Simulation summary

Within PET-OMat-S (machine-learned potential), Ca3CoC4 (space group C2/m) (+1% biaxial strain in the (100) plane, other dimensions held) (remark: doubtful: it relaxed to a cell whose proportions differ from the given one's by over 8%; without LO-TO splitting) is found to have a highest phonon wavenumber at q = 0 (without LO–TO splitting) of 1629 cm⁻¹.

W(100) [Pm-3n] deposited on orthorhombic CaNb2O6(010) was studied in r²SCAN+rVV10, where its shortest interatomic distance across the interface equals 1.95 Å and its interface dipole potential equals 0.92 eV.

Ta6S (space group #15) was studied in r2SCAN meta-GGA, where its root-mean-square displacement of tantalum atoms along a at 298 K equals 0.060 Å, its root-mean-square displacement of tantalum atoms along b at 298 K equals 0.064 Å, its rms displacement of Ta along c at 298 K equals 0.060 Å, its root-mean-square displacement of sulfur atoms along a at 298 K equals 0.066 Å, its root-mean-square displacement of sulfur atoms along b at 298 K equals 0.077 Å and its rms displacement of S along c at 298 K equals 0.062 Å.

Within r²SCAN+rVV10 with HSE06 band edges, a cubic YNi2(111)/tetragonal GeO2(101) Schottky contact (remark: this method failed a lab check: a barrier's change between two metals on one substrate) is found to have a Schottky barrier height for electrons of -0.12 eV and a Schottky barrier height for holes of 3.87 eV.